DFT results

r2SCAN gives orthorhombic Ge2LiNd [No. 62] a number of 5d electrons per neodymium atom in filled states of 2.2, a band center ε_5d − EF of occupied Nd states of -2.48 eV, a number of 4s electrons per germanium atom in filled states of 1.4, a band center ε_4s − EF of occupied Ge states of -8.86 eV, a number of 4p electrons per germanium atom in filled states of 3.0 and a band center ε_4p − EF of occupied Ge states of -2.92 eV.

HSE06 gives hexagonal BiP2Sc3 [No. 194] a theoretical band gap Eg of 0.00 eV.